DFT results

According to HSE, Hf6Re2WPt3 in Cmmm has a volume of the conventional unit cell of 429.1 Å³ and a number of formula units Z of 2.